Calculated properties

a-Se36As32Ge32 by r2SCAN+rVV10 (remark: a learned potential made the glass) → electronic dielectric constant 11.3, static dielectric constant 15.3
Hf3NiIr2ZnGa2 (Amm2, #38) by r2SCAN → product of resistivity and electron mean free path along the least favourable axis 40.1 ×10⁻¹⁶ Ω m²
Pd9CuBi2 (P4/mmm, #123) by r2SCAN → mean atoms-in-molecules (AIM) charge on Pd -0.19 e, mean atoms-in-molecules (AIM) charge on Cu 0.27 e, mean atoms-in-molecules (AIM) charge on Bi 0.72 e
Ba4ZrS6 (R-3c, #167) by r2SCAN → shear elastic modulus 28 GPa, Young's modulus (Y) 70 GPa